Cs<sub>2</sub>Sn<sub>2</sub>Br<sub>3</sub>Cl<sub>2</sub>I (Amm2) / SevenNet-l3i5 (machine-learned potential) (remark: doubtful) / unit cell volume: 802.9 Å³ / number of formula units Z: 2
barium magnesium fluoride (C2/c) / r2SCAN meta-GGA / unit cell volume: 373.2 Å³ / number of atoms in the cell: 24
TlGaS2 (P-6m2) / PET-OMat-S+D3(BJ) (machine-learned potential) / unit cell volume: 195.8 Å³ / number of formula units Z: 2
Y<sub>2</sub>VPO<sub>8</sub> (I-4m2) / DFT-LDA / unit-cell volume: 290.4 Å³ / number of atoms in the cell: 24
MgGaI<sub>3</sub> (magnesium gallium iodide) (R-3) / optB86b-vdW / unit cell volume (hexagonal axes, 30 atoms): 1080 Å³
BaLaF<sub>5</sub> (barium lanthanum fluoride) (P6<sub>3</sub>/mmc) / r²SCAN+U / unit cell volume (Z = 2): 226.0 Å³
palladium / r²SCAN+rVV10 / volume of the conventional unit cell: 59.04 Å³ / number of atoms in the cell: 4 / volume per atom: 14.76 Å³
Al<sub>2</sub>GaS<sub>3</sub> (aluminum gallium sulfide) (C2/m) / rev-vdW-DF2 / unit cell volume (24 atoms): 527.0 Å³
ordered K<sub>0.5</sub>Rb<sub>0.5</sub>O (Imm2) / MS-PBEl / volume of the unit cell: 179.6 Å³ / number of atoms in the cell: 8
MgScRuIrZn<sub>2</sub> (P1) / DFT (PBEsol) / unit cell volume: 180.1 Å³ / number of atoms in the cell: 12
Mn-Fe-Pt-Ni compound MnFe<sub>2</sub>Pt<sub>4</sub>Ni<sub>5</sub> (Pmm2) / DFT (PBEsol) / volume of the conventional unit cell: 149.2 Å³ / number of atoms in the cell: 12
Ba-Mg-In-Ga compound BaMgInGa<sub>3</sub> (P3m1) / MACE-MPA-0 (machine-learned potential) / conventional cell volume: 151.2 Å³ / number of formula units Z: 1
CrFe4Rh (F-43m) / SevenNet-0 (machine-learned potential) / conventional cell volume: 274.8 Å³ / number of formula units Z: 4 / volume per atom: 11.45 Å³
InGa2AlAs4 (P-4m2) / PBE+D4 / unit cell volume: 194.2 Å³ / number of formula units Z: 1 / volume per atom: 24.28 Å³
chalcopyrite lithium aluminum telluride / r2SCAN meta-GGA / cell volume: 484.0 Å³ / number of formula units Z: 4
Nb<sub>5</sub>O<sub>2</sub> (niobium oxide) (I4/mmm) / HSE06+D3(BJ) / unit cell volume (14 atoms): 185.8 Å³